Formula  Space group  Method  Result
BaPbZr2O6  #25  rVV10  unit cell volume (Z = 1) 152.2 Å³; volume per atom 15.22 Å³
ordered Ta0.5Nb0.5N  #174  DFT (PBEsol)  unit cell volume (12 atoms) 134.9 Å³; volume per atom 11.24 Å³
W2CoAg  #25  MACE-MPA-0 (machine-learned potential)  unit cell volume 59.48 Å³; number of atoms in the cell 4
PdNi  #221  DFT (PBE)  unit cell volume (Z = 1) 26.58 Å³
inverse Heusler Mn2CoSi  -  DFT (r2SCAN)  unit cell volume (16 atoms) 179.2 Å³
Ge2SiC  #25  DFT (r2SCAN)  unit cell volume 63.66 Å³; number of formula units Z 1
K2YCuSe3  #11  hybrid DFT (HSE06)  unit cell volume 804.2 Å³; number of formula units Z 4
ordered AlP0.75Sb0.25  #38  DFT (LDA)  unit cell volume (16 atoms) 350.7 Å³; volume per atom 21.92 Å³
γ-GaSe  R3m  PET-OMAD-S+D3(BJ) (machine-learned potential)  unit cell volume (hexagonal axes) 274.3 Å³; number of atoms in the cell 12; volume per atom 22.86 Å³
Mg30FeVO32  #123  r2SCAN+U  unit cell volume (Z = 1) 599.0 Å³
B2 TiPt  Pm-3m  DFT (LDA)  unit cell volume 30.23 Å³; number of atoms in the cell 2; volume per atom 15.12 Å³
Hg10Zn6BeTcO18  #1  HSEsol  unit cell volume (36 atoms) 562.7 Å³